DFT results

At the r2SCAN level, CoAg5 [Cmmm, no. 65] (remark: not the ground state) shows a unit cell volume of 198.4 Å³ and a number of atoms in the cell of 12.
At the r²SCAN+SOC level, hafnium monosilicide [P63/mmc, no. 194] shows a volume of the conventional unit cell (4 atoms) of 94.83 Å³.
At the PBEsol level, RbPuCO5 [P63/mmc, no. 194] shows a cell volume V (16 atoms) of 242.7 Å³.
According to HSE06, Mo3N [P6322, no. 182] has a cell volume (Z = 2) of 102.9 Å³.
At the PBEsol level, Ta5Cu [P2/m, no. 10] shows a cell volume V (Z = 1) of 100.6 Å³ and a volume per atom of 16.77 Å³.
At the r2SCAN level, Y5Se2 [C2/c] shows a volume of the unit cell of 785.1 Å³, a number of formula units Z of 4 and a volume per atom of 28.04 Å³.
At the HSE06 level, Mg6ZnSe3Te4 [R3m, no. 160] shows a volume of the unit cell (hexagonal axes) of 1253 Å³ and a number of formula units Z of 3.
At the r²SCAN+rVV10 level, Sn2(BF4)F3 [P1, no. 1] shows a conventional cell volume (20 atoms) of 284.4 Å³.
At the PBEsol level, TaAlSeCl4 [C2, no. 5] shows a unit cell volume of 400.7 Å³ and a number of formula units Z of 2.
At the MS-PBEl level, titanium orthosilicate [I-4m2, no. 119] shows a unit-cell volume of 123.1 Å³, a number of atoms in the cell of 12 and a volume per atom of 10.26 Å³.
According to vdW-DF3-opt2, Sn3ZnO4 [Amm2, no. 38] has a unit cell volume of 283.7 Å³ and a number of atoms in the cell of 16.
According to rVV10, CaTlSCl [R3m] has a cell volume V (hexagonal axes, 12 atoms) of 335.4 Å³ and a volume per atom of 27.95 Å³.
At the r2SCAN level, Hg2MoO3(SeO3) [Pbcm, no. 57] shows a unit cell volume of 631.6 Å³, a number of formula units Z of 4 and a volume per atom of 15.79 Å³.
At the PBE level, K6CdTe4 [P63mc, no. 186] shows a conventional cell volume of 917.9 Å³ and a number of atoms in the cell of 22.
According to PBEsol, Ga7As6Sb [I-4m2, no. 119] has a unit cell volume (Z = 2) of 657.5 Å³.
According to r2SCAN, A-type lutetium sesquioxide [P-3m1, no. 164] has a conventional cell volume (5 atoms) of 63.39 Å³.